DFT results

Rb2SrNpO4 [P2/m, No. 10]; r²SCAN; net magnetization 0.38 μB per atom
SeF [P1]; r2SCAN+rVV10 shifted to the HSE06 gap; refractive index in the long-wavelength limit 2.19; optical dielectric constant 4.78; real part of the complex refractive index at 589 nm 2.38; Δn (long-wavelength limit) 0.475; Δn(589 nm) 0.654; E_onset (direct absorption, α = 1/μm) 2.65 eV
SeTe2 [P1, No. 1], under biaxial strain of +1% in the (001) plane, other dimensions fixed; rVV10; lowest optical phonon frequency at Γ (imaginary shown as negative) 45.87 1/cm
Y4SeS2 [R-3m, No. 166]; GGA-PBEsol; volume per atom 23.2 Å³/atom
Zr2Ta3Rh [P63/mmc]; r²SCAN; intraband plasma frequency 3.36 eV; √⟨v_F²⟩ 3.85 ×10⁵ m/s; λ × ρ0 17.7 ×10⁻¹⁶ Ω m²; lowest plasma frequency ωp 3.11 eV; max. plasma freq. 3.80 eV; ρλ along the most favorable axis 13.9 ×10⁻¹⁶ Ω m²
AgTcF6 [R-3, No. 148]; r²SCAN; density 4.63 g/cm3
ScCoGa5 [P4/mmm, No. 123]; r²SCAN; shear modulus 60 GPa; elastic modulus (E) 151 GPa
Hf5NiSb3 [P6_3/mcm, No. 193]; r²SCAN; ρλ along the worst axis 31.3 ×10⁻¹⁶ Ω m²
Ti3N [P6_322, No. 182], (11-21) slab, outermost layer N, subsurface 2 Ti; r²SCAN; workfunction 3.93 eV
Bi3B6O14 [P1, No. 1]; r²SCAN; single-crystal elastic constant C45 -4.0 GPa; single-crystal elastic constant C46 -3.4 GPa; single-crystal elastic constant C56 -5.1 GPa
Lu4C3 [I-43d, No. 220], temperature: 600, bands: hse06, carriers: electrons, doping: 19; strained cells' stresses (r2SCAN+rVV10); longitudinal modulus used as AMSET input 170 GPa
Ba2Mg6Zn3 [P-62m, No. 189]; r²SCAN; ε2^inter(3 eV) 6.4; ε2^inter(5 eV) 2.0